Calculated properties

PaNaCsCl6 [#163] by r2SCAN+rVV10 => spontaneous magnetization 0.036 T
NaF (100)/BaSe (100) stack by r2SCAN+rVV10 with HSE06 band edges => valence band offset of NaF with respect to BaSe -4.41 eV, conduction band offset of NaF with respect to BaSe 1.76 eV
CaTiF6 [R-3] by hybrid DFT (HSE06) => theoretical energy gap 7.2 eV
GaCo3Y4 [#25] by DFT (r2SCAN) => magnetic moment 0.1 μ_B/atom
Al4GaAg3 [#31] by DFT (r2SCAN) => enthalpy of formation 0.1 eV per atom
baddeleyite (ZrO2), C(O)-F(O) pair by hybrid DFT (HSE06) => binding energy E_b ((C(O)-F(O))′ formed from C(O)′′ + F(O)^{•}, isolated defects minus complex) 0.62 eV
Ni15OsIr2Zn2 [R-3m], (0001) surface by DFT (r2SCAN) => work function 5.2 eV
δ-WN [P-6m2] by DFT (r2SCAN) => elastic constant C11 679 GPa, elastic constant C12 205 GPa, elastic constant C13 284 GPa, elastic constant C33 725 GPa, elastic constant C44 122 GPa
L12 Al3Sc(100) slab by r2SCAN+rVV10 => E_surf 1.6 J/m²
InKO2 [#166] by DFT-PBEsol => ε_s 11
zinc-blende AlAs, Te(As)-Te(As) pair by hybrid DFT (HSE06) (remark: the host may rearrange around Te_As–Te_As(0)) => binding energy E_b ((Te(As)-Te(As))^{×} formed from Te(As)^{•} + Te(As)^{•} + 2 e⁻, isolated defects minus complex) -0.01 eV
Pd2CsCl5 [#62] by r2SCAN+rVV10 => distance between the nearest palladium and chlorine atoms 2.27 Å, distance between the nearest cesium and chlorine atoms 3.48 Å
AgHfCl6 [C2/m] by hybrid DFT (HSE06) => largest magnitude of the magnetisation integrated over one Ag-centred atomic sphere 0.39 Bohr magnetons, largest magnitude of the magnetisation integrated over one Cl-centred atomic sphere 0.13 Bohr magnetons
AuCu3-type Al3U by DFT (r2SCAN) => electronic density of states at the Fermi level N(E_F) 0.50 per eV per atom
Sr3RuFe2O9 [P-3m1], +1% biaxial strain in the (11-20) plane, other dimensions held by DFT (r2SCAN) => average distance from each atom to its closest neighbor 2.107 Å, minimum first-shell distance around Sr 2.750 Å, d_max from Sr to its first coordination shell 2.800 Å
LaPtSiGe [Amm2] by BEEF-vdW (remark: doubtful: it includes the strain energy of another functional's geometry) => enthalpy of formation -0.9 eV per atom